First-principles data

RbNbBr₆ (I4̄), temperature: 600, doping: 21 | r²SCAN | inertial (conductivity) effective mass at 10²¹ electrons/cm³ and 600 K 3.53 m_0 | Fermi surface complexity factor at an electron concentration of 10²¹ cm⁻³ and 600 K 1.1 | (S²σ)_max for electron doping along the highest-PF axis (CRTA, τ = 10 fs, T = 600 K) 26.2 μW/(cm K²) | inertial (conductivity) effective mass at 10²¹ holes/cm³ and 600 K 3.75 m_0 | Fermi surface complexity factor at a hole concentration of 10²¹ cm⁻³ and 600 K 1.1 | (S²σ)_max for hole doping along the highest-PF axis (CRTA, τ = 10 fs, T = 600 K) 29.5 μW/(cm K²)